Calculated properties

Ba4Lu2O4(O2)3 in P2/c by r²SCAN => unit cell volume (Z = 2) 522.9 Å³
germanium dioxide in I4_1/amd, no. 141 by r²SCAN => unit cell volume (12 atoms) 124.1 Å³
Ni2TiAl in Fm-3m, no. 225 by PBEsol => unit cell volume (Z = 4) 197.8 Å³
Fe4Co2SnSi in P-4m2, no. 115 by HSE06 (remark: doubtful) => unit cell volume 101.3 Å³, number of formula units Z 1, volume per atom 12.66 Å³
Rb6BaCa4Zr3O14 in C2/m, no. 12 by r²SCAN => unit cell volume (56 atoms) 906.6 Å³
Hg3AsI3 in Pm, no. 6 by PET-OMAD-S (machine-learned potential) => unit cell volume 259.2 Å³, number of atoms in the cell 7
Mg4VO5 in R-3m, no. 166 by r2SCANh => unit cell volume (hexagonal axes, 30 atoms) 280.2 Å³
Sc2TaNbN4 in P-6m2 by PET-OMat-S (machine-learned potential) => unit cell volume 87.53 Å³, number of atoms in the cell 8, volume per atom 10.94 Å³
LaIrIn in P6_3/mmc, no. 194 by r²SCAN => unit cell volume 145.2 Å³, number of formula units Z 2
yttrium pyrogermanate in P4_32_12, no. 96 by r²SCAN => unit cell volume 576.4 Å³, number of formula units Z 4
Sc2ZrTaN4 in P2/m by r²SCAN => unit cell volume 90.42 Å³, number of atoms in the cell 8
Zr3AlC2 MAX phase in P63/mmc by PET-MAD-S 1.6 (machine-learned potential) => unit cell volume 192.2 Å³, number of atoms in the cell 12
AgIn2Ga in Cm, no. 8 by PBEsol => unit cell volume 168.6 Å³, number of atoms in the cell 8
CaPd2As2 in I4/mmm by r²SCAN => unit cell volume 189.6 Å³, number of formula units Z 2
CaAg2 in Imma by PBEsol => unit cell volume 267.6 Å³, number of atoms in the cell 12
Ca4SnGeTe6 in C2/m, no. 12 by r²SCAN => unit cell volume 762.3 Å³, number of formula units Z 2
Ag2CdSiSe2Te2 in Fmm2, no. 42 by PBEsol => unit cell volume 886.8 Å³, number of formula units Z 4, volume per atom 27.71 Å³
HfTiNbPd in Cmm2, no. 35 by HSE06 => unit cell volume (8 atoms) 141.5 Å³
TaCr in P6_3/mmc, no. 194 by r²SCAN => unit cell volume 360.0 Å³, number of atoms in the cell 24
ordered In0.4Ga0.6P in Imm2, no. 44 by HSE06 => unit cell volume (20 atoms) 447.9 Å³, volume per atom 22.39 Å³
AlPOTe3 in P1 by MACE-MPA-0 (machine-learned potential) => unit cell volume 178.0 Å³, number of formula units Z 1
In5N2P3 in Imm2, no. 44 by r²SCAN => unit cell volume 422.3 Å³, number of atoms in the cell 20
RuPtCu2Al8 in C222 by LDA => unit cell volume 356.2 Å³, number of atoms in the cell 24
CdTi2Mo in P4/mmm, no. 123 by vdW-DF-C09 => unit cell volume (Z = 1) 67.21 Å³, volume per atom 16.80 Å³
Mo6SnS8 Chevrel phase by PBEsol => unit cell volume (hexagonal axes) 806.9 Å³, number of formula units Z 3
TiNb2Mo3 in Cmmm, no. 65 by r²SCAN => unit cell volume 196.3 Å³, number of atoms in the cell 12
Na4MoSe5 in R-3m, no. 166 by r²SCAN => unit cell volume (hexagonal axes) 684.3 Å³, number of formula units Z 3
WTi3O8 in Cmmm, no. 65 by PBEsol => unit cell volume (24 atoms) 255.0 Å³, volume per atom 10.62 Å³
elpasolite Rb2NaYF6 by vdW-DF-cx => unit cell volume 713.1 Å³, number of atoms in the cell 40, volume per atom 17.83 Å³
Ba3MgTa2O9 in P-3m1 by SCAN => unit cell volume (Z = 1) 203.8 Å³
La2IrSn2 in C2/m, no. 12 by r²SCAN => unit cell volume (20 atoms) 546.0 Å³
RuNiGeSi in P2_1, no. 4 by PBEsol => unit cell volume (8 atoms) 101.3 Å³, volume per atom 12.66 Å³